At the r2SCAN level, Zn₂NF in I4̄2d shows an electric field gradient (EFG) Vzz at zinc nuclei of -17.3 ×10²¹ V/m², a Zn quadrupolar asymmetry parameter ηQ of 0.33, a magnitude of the Zn quadrupole coupling constant of 51.0 MHz, a highest NQR transition frequency for Zn of 15.0 MHz, an electric field gradient (EFG) Vzz at nitrogen nuclei of 0.39 ×10²¹ V/m² and a N quadrupolar asymmetry parameter ηQ of 0.00. According to r2SCAN, Fe₄NiGe₂ in R3̄m has an electric field gradient (EFG) Vzz at nickel nuclei of -3.10 ×10²¹ V/m², a Ni quadrupolar asymmetry parameter ηQ of 0.00, a magnitude of the Ni quadrupole coupling constant of 12.1 MHz, a highest NQR transition frequency for Ni of 6.07 MHz, an electric field gradient (EFG) Vzz at germanium nuclei of 4.34 ×10²¹ V/m² and a Ge quadrupolar asymmetry parameter ηQ of 0.00.